{"formula": "Ca₂Pt₅Ga₄ intermetallic", "sg": "#69", "xc": "r2SCAN", "width of the photon-energy range with hyperbolic dispersion [eV]": 0.00, "average imaginary part of the interband relative permittivity (800–2500 nm)": 37}
{"formula": "Mg₃Pd₂Ga₃ intermetallic", "sg": "#63", "xc": "r2SCAN", "width of the photon-energy range with hyperbolic dispersion [eV]": 0.00, "average imaginary part of the interband relative permittivity (800–2500 nm)": 47}
{"formula": "Sc₃Ni₂In₃ intermetallic", "sg": "#189", "xc": "r2SCAN", "width of the photon-energy range with hyperbolic dispersion [eV]": 0.00, "average imaginary part of the interband relative permittivity (800–2500 nm)": 37}
{"formula": "calcium silver gold germanide (CaAg₂Au₄Ge)", "sg": "#166", "xc": "r2SCAN", "width of the photon-energy range with hyperbolic dispersion [eV]": 0.00, "average imaginary part of the interband relative permittivity (800–2500 nm)": 45}
{"formula": "Ca2Au3In4Ge2", "sg": "Cmmm", "xc": "r2SCAN", "width of the photon-energy range with hyperbolic dispersion [eV]": 0.00, "average imaginary part of the interband relative permittivity (800–2500 nm)": 32}
{"formula": "Ho₃Tl₅ intermetallic", "sg": "#63", "xc": "r2SCAN", "width of the photon-energy range with hyperbolic dispersion [eV]": 0.00, "average imaginary part of the interband relative permittivity (800–2500 nm)": 46}
{"formula": "lanthanum palladium gallium phosphide (La₂Pd₄GaP₃)", "sg": "#115", "xc": "r2SCAN", "width of the photon-energy range with hyperbolic dispersion [eV]": 0.00, "average imaginary part of the interband relative permittivity (800–2500 nm)": 25}
{"formula": "Sc2CoP", "sg": "P21/m", "xc": "r2SCAN", "width of the photon-energy range with hyperbolic dispersion [eV]": 0.00, "average imaginary part of the interband relative permittivity (800–2500 nm)": 30}
{"formula": "Mg2Ag2Zn15", "sg": "R-3m", "xc": "r2SCAN", "width of the photon-energy range with hyperbolic dispersion [eV]": 0.00, "average imaginary part of the interband relative permittivity (800–2500 nm)": 66}
{"formula": "YPt2In", "sg": "Amm2", "xc": "r2SCAN", "width of the photon-energy range with hyperbolic dispersion [eV]": 0.01, "average imaginary part of the interband relative permittivity (800–2500 nm)": 40}